Calculated properties

Calculations on Sn$_2$Ge$_2$Se$_2$STe [#6] with rev-vdW-DF2 yield a unit cell volume of 208.6 Å³ and a number of atoms in the cell of 8.
With DFT (LDA), we obtain for RhPt [#123] a unit cell volume of 28.03 Å³, a number of atoms in the cell of 2 and a volume per atom of 14.01 Å³.
Calculations on Nb$_2$O$_5$ [#59] with MACE-MPA-0 (machine-learned potential) yield a unit cell volume (14 atoms) of 206.1 Å³.
With DFT (r2SCAN), we obtain for InB$_6$N$_4$As$_3$ [#44] a unit cell volume (28 atoms) of 288.2 Å³.